CoNbP [Pnma, #62] | r2SCAN meta-GGA | net magnetic moment: 0.25 μB per atom
Pd$_{2}$MnF$_{6}$ [Pbcn, #60] | r2SCAN+U | net magnetic moment: 0.00 μB per atom
Bi2ScO4Cl [P4/mmm] | r2SCAN+rVV10 | net magnetic moment: 0.00 μB per atom
KCO [I4/mmm, #139] | r2SCAN meta-GGA | net magnetic moment: 0.00 μB per atom
Pr$_{10}$Si$_{6}$O$_{22}$CN$_{4}$ [P3, #143] | r2SCAN meta-GGA (remark: 4f moments left out) | net magnetic moment: 0.00 μB per atom
CuTlS [P4/nmm, #129] | r2SCAN+rVV10 | net magnetic moment: 0.00 μB per atom
Pt$_{3}$V$_{2}$Hf$_{3}$C [P6$_{3}$/mcm, #193] | r2SCAN meta-GGA | net magnetic moment: 0.00 μB per atom
Li2Pt3S4 [Immm] | r2SCAN+rVV10 | net magnetic moment: 0.00 μB per atom